[OFR2] trigonal Rb₂SnH₆ (No. 164): unit cell volume = 138.9 Å³, number of atoms in the cell = 9